At the r2SCAN+D4, harmonic, at constant volume level, Li2SiSe3 [Cmc21] shows an isochoric heat capacity at 298 K from r2SCAN harmonic lattice dynamics of 131.4 J/(mol K).

According to r2SCAN meta-GGA, VFeCoRu [Pmmm] has an energy above the convex hull of 137 meV atom⁻¹, a cohesive energy of 5.23 eV per atom, a density of states at the Fermi energy of 0.62 per eV per atom, a bare electronic specific heat coefficient γ of 5.80 mJ/(mol K²) and a mass density of 8.81 g/cm^3.

According to r2SCAN meta-GGA, MgPd2Sn [Fm-3m] has an energy above the convex hull of 0.0 meV atom⁻¹, a cohesive energy of 3.96 eV per atom, a density of states at the Fermi energy of 0.33 per eV per atom, a bare electronic specific heat coefficient γ of 3.16 mJ/(mol K²), a mass density of 8.85 g/cm^3 and an E_form (SOC) of -0.660 eV per atom.

At the r2SCAN meta-GGA level, Mg2FeIrGe2 [Ibam] shows an energy above the convex hull of 76 meV atom⁻¹, a cohesive energy of 4.12 eV per atom, a density of states at the Fermi energy of 0.20 per eV per atom, a bare electronic specific heat coefficient γ of 2.88 mJ/(mol K²), a mass density of 7.35 g/cm^3 and an E_form (SOC) of -0.287 eV per atom.

At the r2SCAN meta-GGA level, Zr3CoSi3 [C2/m] shows an energy above the convex hull of 0.0 meV atom⁻¹, a cohesive energy of 6.04 eV per atom, a density of states at the Fermi energy of 0.37 per eV per atom, a bare electronic specific heat coefficient γ of 6.02 mJ/(mol K²) and a mass density of 6.00 g/cm^3.

According to PBEsol+DMFT, BaRu2Ge2 [Fddd] has a Sommerfeld constant of 3.930 mJ/(mol K²).

According to r2SCAN+U, Ag3CrF6 [R-3c] has a vibrational entropy S_vib at T = 50 K of 58 J/(mol K), a vibrational entropy S_vib at T = 100 K of 134 J/(mol K), a vibrational entropy S_vib at T = 200 K of 252 J/(mol K), a vibrational entropy S_vib at T = 298 K of 336 J/(mol K), a vibrational entropy S_vib at T = 600 K of 499 J/(mol K) and a vibrational entropy S_vib at T = 1000 K of 623 J/(mol K).

According to r2SCAN meta-GGA, CrNi6Pd [P4/mmm] has an energy above the convex hull of 84 meV atom⁻¹, a cohesive energy of 4.39 eV per atom, a density of states at the Fermi energy of 1.12 per eV per atom, a bare electronic specific heat coefficient γ of 21.04 mJ/(mol K²) and a mass density of 9.30 g/cm^3.

At the r2SCAN meta-GGA level, LaCr4C4 [I4/m] shows an energy above the convex hull of 26 meV atom⁻¹, a cohesive energy of 5.47 eV per atom, a density of states at the Fermi energy of 0.43 per eV per atom, a bare electronic specific heat coefficient γ of 9.18 mJ/(mol K²) and a mass density of 6.31 g/cm^3.

At the r2SCAN meta-GGA level, VCr3As4 [P2/m] shows an energy above the convex hull of 13 meV atom⁻¹, a cohesive energy of 3.78 eV per atom, a density of states at the Fermi energy of 0.37 per eV per atom, a bare electronic specific heat coefficient γ of 7.04 mJ/(mol K²) and a mass density of 6.28 g/cm^3.

According to r2SCAN meta-GGA, AuSn2 has an excess volume relative to the pure elements of 1.76 %, a formation enthalpy ΔH_f of -49.5 kJ/mol, a decomposition energy (compound minus competing phases) of -12.3 kJ/mol, an E-modulus of 70.4 GPa, a bulk modulus of elasticity of 67 GPa and a shear modulus G of 27 GPa.

At the r2SCAN meta-GGA level, TiRh3 [P63/mmc] shows an energy above the convex hull of 23 meV atom⁻¹, a cohesive energy of 5.90 eV per atom, a density of states at the Fermi energy of 0.76 per eV per atom, a bare electronic specific heat coefficient γ of 7.16 mJ/(mol K²) and a mass density of 10.58 g/cm^3. Measurements on TiRh3 (Pm-3m) find a Sommerfeld coefficient of 11.4 mJ/(mol K²) (low-temperature specific heat) and a density of 10.51 g/cm³.